Computed values

crystal; symmetry; functional; result
LaCo₂SnSi; I4mm; PBEsol+DMFT; electronic heat capacity coefficient γ 10.435 mJ/(mol K²)
Ta3Co3C; Fd-3m; DFT (r2SCAN); "energy above hull 57 meV/atom; cohesive energy 6.82 eV/atom; states at Fermi level 0.95 per eV per atom; unenhanced Sommerfeld coefficient 15.68 mJ/(mol K²); density 13.41 g/cm³; formation energy with spin-orbit coupling -0.308 eV/atom"
KErW2O8; C2/c; DFT (r2SCAN); "isochoric heat capacity (50 K) 44 J/(mol K); isochoric heat capacity (100 K) 107 J/(mol K); isochoric heat capacity (200 K) 184 J/(mol K); isochoric heat capacity (298 K) 226 J/(mol K); isochoric heat capacity (600 K) 274 J/(mol K); isochoric heat capacity (1000 K) 289 J/(mol K)"
CaScPt; P4/nmm; DFT (r2SCAN); "energy above hull 15 meV/atom; cohesive energy 4.86 eV/atom; states at Fermi level 1.05 per eV per atom; unenhanced Sommerfeld coefficient 7.44 mJ/(mol K²); density 6.30 g/cm³; formation energy with spin-orbit coupling -0.922 eV/atom"